Computed values

Within r2SCAN+rVV10, C15H11MnN12 (space group P-1) is found to have a field gradient Vzz (Mn) of 3.71 ×10²¹ V/m², a field gradient's asymmetry (Mn) of 0.97, a quadrupole coupling size (Mn) of 29.6 MHz and a highest NQR line (Mn) of 7.87 MHz.
Within r²SCAN, Y<sub>3</sub>Mg<sub>3</sub>Rh<sub>2</sub>Au (space group P-62m, hexagonal) is found to have a field gradient Vzz (Y) of 2.84 ×10²¹ V/m², a field gradient's asymmetry (Y) of 0.72, a field gradient Vzz (Mg) of -0.47 ×10²¹ V/m², a field gradient's asymmetry (Mg) of 0.55, a quadrupole coupling size (Mg) of 2.27 MHz and a highest NQR line (Mg) of 0.648 MHz.
RbAgZn<sub>2</sub>Cl<sub>6</sub> (space group C2/c, monoclinic) was studied in r2SCAN+rVV10, where its field gradient Vzz (Rb) equals 2.08 ×10²¹ V/m², its field gradient's asymmetry (Rb) equals 0.67, its quadrupole coupling size (Rb) equals 6.72 MHz, its highest NQR line (Rb) equals 3.60 MHz, its field gradient Vzz (Ag) equals -13.5 ×10²¹ V/m² and its field gradient's asymmetry (Ag) equals 0.15.
Within r²SCAN, NaPd3Ge2 (space group Imma) is found to have a field gradient Vzz (Na) of 0.73 ×10²¹ V/m², a field gradient's asymmetry (Na) of 0.51, a quadrupole coupling size (Na) of 1.84 MHz, a highest NQR line (Na) of 0.959 MHz, a field gradient Vzz (Ge) of -6.57 ×10²¹ V/m² and a field gradient's asymmetry (Ge) of 0.99.
Within r²SCAN, DyTiSi (space group P4/nmm, tetragonal) is found to have a field gradient Vzz (Ti) of -0.96 ×10²¹ V/m², a field gradient's asymmetry (Ti) of 0.16, a quadrupole coupling size (Ti) of 5.73 MHz, a highest NQR line (Ti) of 1.23 MHz, a field gradient Vzz (Si) of 0.58 ×10²¹ V/m² and a field gradient's asymmetry (Si) of 0.00.
Within r2SCAN+rVV10, CsRbZrTe<sub>3</sub> (space group C2/c, monoclinic) is found to have a field gradient Vzz (Cs) of -5.08 ×10²¹ V/m², a field gradient's asymmetry (Cs) of 0.49, a quadrupole coupling size (Cs) of 0.421 MHz, a highest NQR line (Cs) of 0.088 MHz, a field gradient Vzz (Rb) of -3.24 ×10²¹ V/m² and a field gradient's asymmetry (Rb) of 0.54.
Within r²SCAN, TlY(SO4)2 (space group P-3m1) is found to have a field gradient Vzz (Tl) of 0.173 ×10²¹ V/m², a field gradient's asymmetry (Tl) of 0.00, a field gradient Vzz (Y) of -1.28 ×10²¹ V/m², a field gradient's asymmetry (Y) of 0.00, a field gradient Vzz (S) of -3.38 ×10²¹ V/m² and a field gradient's asymmetry (S) of 0.00.
Rb<sub>2</sub>Pb(SeO<sub>4</sub>)<sub>2</sub> (space group R-3m, rhombohedral) was studied in r²SCAN, where its field gradient Vzz (Se) equals -1.73 ×10²¹ V/m² and its field gradient's asymmetry (Se) equals 0.00.
Within r²SCAN, Li<sub>3</sub>GaF<sub>6</sub> (space group Pna2<sub>1</sub>, orthorhombic) is found to have a field gradient Vzz (Ga) of 1.90 ×10²¹ V/m², a field gradient's asymmetry (Ga) of 0.33, a quadrupole coupling size (Ga) of 7.85 MHz and a highest NQR line (Ga) of 3.99 MHz.
cubic MnEu₂H₆ (space group #225) was studied in r²SCAN, where its field gradient Vzz (Eu) equals 4.12 ×10²¹ V/m², its field gradient's asymmetry (Eu) equals 0.00, its quadrupole coupling size (Eu) equals 90.0 MHz, its highest NQR line (Eu) equals 27.0 MHz, its field gradient Vzz (Mn) equals 5.70 ×10²¹ V/m² and its field gradient's asymmetry (Mn) equals 0.00.
Within r²SCAN, LaPdF<sub>7</sub> (space group P2<sub>1</sub>/c, monoclinic) is found to have a field gradient Vzz (La) of -9.88 ×10²¹ V/m², a field gradient's asymmetry (La) of 0.50, a quadrupole coupling size (La) of 49.2 MHz and a highest NQR line (La) of 10.3 MHz.
Within r2SCAN+rVV10, Rb2Nb2P2S11 (space group P21/m) is found to have a field gradient Vzz (Nb) of 7.17 ×10²¹ V/m², a field gradient's asymmetry (Nb) of 0.40, a quadrupole coupling size (Nb) of 55.5 MHz and a highest NQR line (Nb) of 9.13 MHz.
PdSe<sub>6</sub>I<sub>2</sub> (space group P-1, triclinic) was studied in r2SCAN+rVV10, where its field gradient Vzz (I) equals 49.7 ×10²¹ V/m², its field gradient's asymmetry (I) equals 0.10, its quadrupole coupling size (I) equals 827 MHz and its highest NQR line (I) equals 248 MHz.
Ca<sub>2</sub>O(SO<sub>4</sub>) (space group C2/m, monoclinic) was studied in r²SCAN, where its field gradient Vzz (S) equals -1.44 ×10²¹ V/m², its field gradient's asymmetry (S) equals 0.66, its quadrupole coupling size (S) equals 2.41 MHz and its highest NQR line (S) equals 1.29 MHz.
Within r²SCAN, Co5Ni (space group Amm2) is found to have a field gradient Vzz (Ni) of 0.86 ×10²¹ V/m², a field gradient's asymmetry (Ni) of 0.72, a quadrupole coupling size (Ni) of 3.39 MHz and a highest NQR line (Ni) of 1.84 MHz.
Within r²SCAN, ScHfRuCu (space group P4mm, tetragonal) is found to have a field gradient Vzz (Cu) of 0.29 ×10²¹ V/m², a field gradient's asymmetry (Cu) of 0.00, a quadrupole coupling size (Cu) of 1.54 MHz and a highest NQR line (Cu) of 0.768 MHz.
Within r2SCAN+rVV10, Na2CaPbCl6 (space group R3) is found to have a field gradient Vzz (Ca) of 0.29 ×10²¹ V/m², a field gradient's asymmetry (Ca) of 0.00, a quadrupole coupling size (Ca) of 0.287 MHz, a highest NQR line (Ca) of 0.061 MHz, a field gradient Vzz (Pb) of 3.59 ×10²¹ V/m² and a field gradient's asymmetry (Pb) of 0.00.
SrCaLaBiO<sub>6</sub> (space group Pc, monoclinic) was studied in r²SCAN, where its field gradient Vzz (Bi) equals -5.57 ×10²¹ V/m², its field gradient's asymmetry (Bi) equals 0.90, its quadrupole coupling size (Bi) equals 56.8 MHz and its highest NQR line (Bi) equals 8.81 MHz.
K<sub>3</sub>CdNi<sub>2</sub>F<sub>9</sub> (space group P-3m1, trigonal) was studied in r2SCAN+U, where its field gradient Vzz (Cd) equals -1.67 ×10²¹ V/m², its field gradient's asymmetry (Cd) equals 0.00, its field gradient Vzz (Ni) equals 0.026 ×10²¹ V/m², its field gradient's asymmetry (Ni) equals 0.00, its quadrupole coupling size (Ni) equals 0.100 MHz and its highest NQR line (Ni) equals 0.050 MHz.
BiFeCr<sub>2</sub>O<sub>8</sub> (space group C2/m, monoclinic) was studied in r2SCAN+U, where its field gradient Vzz (Cr) equals -5.41 ×10²¹ V/m², its field gradient's asymmetry (Cr) equals 0.20, its quadrupole coupling size (Cr) equals 19.6 MHz and its highest NQR line (Cr) equals 9.87 MHz.
Ba2Pd3InSb4 (space group P-4m2) was studied in r2SCAN+rVV10, where its field gradient Vzz (Ba) equals -3.44 ×10²¹ V/m², its field gradient's asymmetry (Ba) equals 0.82, its quadrupole coupling size (Ba) equals 19.7 MHz, its highest NQR line (Ba) equals 10.9 MHz, its field gradient Vzz (In) equals -5.16 ×10²¹ V/m² and its field gradient's asymmetry (In) equals 0.00.
Within r²SCAN, Mg2MoRu (space group P4mm) is found to have a field gradient Vzz (Mo) of 6.70 ×10²¹ V/m², a field gradient's asymmetry (Mo) of 0.00, a quadrupole coupling size (Mo) of 3.57 MHz, a highest NQR line (Mo) of 1.07 MHz, a field gradient Vzz (Ru) of -3.71 ×10²¹ V/m² and a field gradient's asymmetry (Ru) of 0.00.
rhombohedral Bi₃CeTl₃Se₈ (space group #166) was studied in r2SCAN+rVV10, where its field gradient Vzz (Tl) equals -6.36 ×10²¹ V/m², its field gradient's asymmetry (Tl) equals 0.21, its field gradient Vzz (Bi) equals 5.70 ×10²¹ V/m², its field gradient's asymmetry (Bi) equals 0.32, its quadrupole coupling size (Bi) equals 58.2 MHz and its highest NQR line (Bi) equals 9.62 MHz.
Sc<sub>2</sub>In (space group P6<sub>3</sub>/mmc, hexagonal) was studied in r²SCAN, where its field gradient Vzz (In) equals 3.16 ×10²¹ V/m², its field gradient's asymmetry (In) equals 0.00, its quadrupole coupling size (In) equals 58.9 MHz and its highest NQR line (In) equals 9.82 MHz.
Within r²SCAN, Zr<sub>3</sub>NiPd<sub>2</sub>Zn<sub>3</sub> (space group P-62m, hexagonal) is found to have a field gradient Vzz (Zr) of -2.65 ×10²¹ V/m², a field gradient's asymmetry (Zr) of 0.17, a quadrupole coupling size (Zr) of 11.3 MHz, a highest NQR line (Zr) of 3.36 MHz, a field gradient Vzz (Ni) of 0.40 ×10²¹ V/m² and a field gradient's asymmetry (Ni) of 0.00.
Sr<sub>2</sub>RhIr (space group Amm2, orthorhombic) was studied in r²SCAN, where its field gradient Vzz (Rh) equals 7.94 ×10²¹ V/m² and its field gradient's asymmetry (Rh) equals 0.49.
Within r2SCAN+U, CaFeTeO<sub>6</sub> (space group P-31c, trigonal) is found to have a field gradient Vzz (Te) of 7.35 ×10²¹ V/m², a field gradient's asymmetry (Te) of 0.29, a field gradient Vzz (O) of 10.2 ×10²¹ V/m², a field gradient's asymmetry (O) of 0.45, a quadrupole coupling size (O) of 6.29 MHz and a highest NQR line (O) of 1.82 MHz.
SrHfBi<sub>2</sub> (space group R-3m, rhombohedral) was studied in r2SCAN+rVV10, where its field gradient Vzz (Sr) equals -0.06 ×10²¹ V/m², its field gradient's asymmetry (Sr) equals 0.00, its quadrupole coupling size (Sr) equals 0.469 MHz, its highest NQR line (Sr) equals 0.078 MHz, its field gradient Vzz (Hf) equals -6.18 ×10²¹ V/m² and its field gradient's asymmetry (Hf) equals 0.00.
Within r²SCAN, Tl<sub>3</sub>Mn<sub>2</sub>VSe<sub>6</sub> (space group C2/m, monoclinic) is found to have a field gradient Vzz (Mn) of 0.78 ×10²¹ V/m², a field gradient's asymmetry (Mn) of 0.26, a quadrupole coupling size (Mn) of 6.20 MHz, a highest NQR line (Mn) of 1.83 MHz, a field gradient Vzz (V) of 2.26 ×10²¹ V/m² and a field gradient's asymmetry (V) of 0.43.
Within r²SCAN, Mn<sub>4</sub>AuZnN<sub>2</sub> (space group Amm2, orthorhombic) is found to have a field gradient Vzz (Zn) of -5.56 ×10²¹ V/m², a field gradient's asymmetry (Zn) of 0.07, a quadrupole coupling size (Zn) of 16.4 MHz, a highest NQR line (Zn) of 4.92 MHz and a field gradient Vzz (N) of 1.22 ×10²¹ V/m².
Na<sub>2</sub>PuSnCl<sub>8</sub> (space group P2/m, monoclinic) was studied in r2SCAN+U, where its field gradient Vzz (Na) equals 0.62 ×10²¹ V/m², its field gradient's asymmetry (Na) equals 0.32, its quadrupole coupling size (Na) equals 1.57 MHz, its highest NQR line (Na) equals 0.796 MHz, its field gradient Vzz (Sn) equals -8.69 ×10²¹ V/m² and its field gradient's asymmetry (Sn) equals 0.40.
YSi (space group Cmcm, orthorhombic) was studied in r²SCAN, where its field gradient Vzz (Si) equals -3.20 ×10²¹ V/m² and its field gradient's asymmetry (Si) equals 0.68.